{"formula": "B1 N1 U2", "sg": "R-3m, #166", "xc": "r²SCAN", "conventional cell volume (hexagonal axes) [Å³]": 337.4, "number of formula units Z": 6}
{"formula": "GeAs2Te4", "sg": "R-3m", "xc": "r2SCAN+rVV10", "unit cell volume (hexagonal axes) [Å³]": 587.4, "number of atoms in the cell": 21}
{"formula": "inverse Heusler Fe2CoGa", "xc": "r2SCANh", "unit cell volume [Å³]": 191.7, "number of atoms in the cell": 16}
{"formula": "Al4 S1 Se3", "sg": "P3m1, #156", "xc": "MACE-MPA-0+D3(BJ) (machine-learned potential)", "cell volume [Å³]": 189.6, "number of formula units Z": 1}